Simulation summary

At the r2SCAN level, MgCo2O4 [P4122] (remark: without scattering by spins) shows a κ_ph,a (300 K, r2SCAN BTE) of 31.25 W m⁻¹ K⁻¹, a lattice thermal cond. κ_latt ∥ b (T = 300 K, r2SCAN, Boltzmann eq.) of 31.25 W m⁻¹ K⁻¹, a lattice thermal conductivity along the c axis at 300 K (BTE, r2SCAN) of 34.58 W m⁻¹ K⁻¹, an isotope-pure κ_ph at T = 300 K, averaged over directions (BTE, r2SCAN) of 32.57 W m⁻¹ K⁻¹ and a maximum directional lattice thermal conductivity at 300 K from the Boltzmann transport equation with r2SCAN of 34.58 W m⁻¹ K⁻¹. At the r2SCAN level, Ag₂InAlO₄ [#164] shows a κ_ph,a (300 K, r2SCAN BTE) of 14.37 W m⁻¹ K⁻¹, a lattice thermal cond. κ_latt ∥ b (T = 300 K, r2SCAN, Boltzmann eq.) of 14.37 W m⁻¹ K⁻¹, a lattice thermal conductivity along the c axis at 300 K (BTE, r2SCAN) of 18.13 W m⁻¹ K⁻¹, a phonon mean free path at 50% cumulative lattice thermal conductivity at 300 K (BTE, r2SCAN) of 42.2 nm, an isotope-pure κ_ph at T = 300 K, averaged over directions (BTE, r2SCAN) of 15.73 W m⁻¹ K⁻¹ and a proportion of heat-carrying phonon scattering due to four-phonon interactions in an r2SCAN BTE calculation at 300 K of 12.4 %.